At the DFT-PBEsol level, ZnIn2GeO6 (P-6m2) shows a unit cell volume (Z = 1) of 119.8 Å³ and a volume per atom of 11.98 Å³.